Calculated properties

HSEsol gives Rb2CuCl3 in Pnma a unit cell volume of 667.2 Å³ and a number of formula units Z of 4. r2SCAN meta-GGA predicts that Zr5FeAu2 in Pbam has a unit cell volume (16 atoms) of 326.7 Å³. DFT (PBEsol) predicts that HfTaSi in Fmmm has a unit-cell volume of 417.6 Å³ and a number of atoms in the cell of 24. r2SCAN meta-GGA predicts that Mg3BeS4 in R3m has a cell volume V (hexagonal axes) of 415.2 Å³ and a number of atoms in the cell of 24.